First-principles data

KZn(BH4)Cl2 (P2_1/m, no. 11) by r2SCAN => magnitude of the Zn quadrupole coupling constant 28.9 MHz, highest NQR transition frequency for Zn 8.47 MHz, Vzz(B) -1.12 ×10²¹ V/m², asymmetry parameter of the electric field gradient at B 0.09, magnitude of the B quadrupole coupling constant 1.10 MHz, highest NQR transition frequency for B 0.548 MHz
Fr2CeCl6 (P-3m1) by r2SCAN+U => magnitude of the Cl quadrupole coupling constant 7.80 MHz, highest NQR transition frequency for Cl 3.96 MHz
ThRhGa (P-62m, no. 189) by r2SCAN => magnitude of the Ga quadrupole coupling constant 23.4 MHz, highest NQR transition frequency for Ga 11.8 MHz
Hf2TiNiPd3As4 (Pm, no. 6) by r2SCAN => magnitude of the Ni quadrupole coupling constant 14.0 MHz, highest NQR transition frequency for Ni 7.09 MHz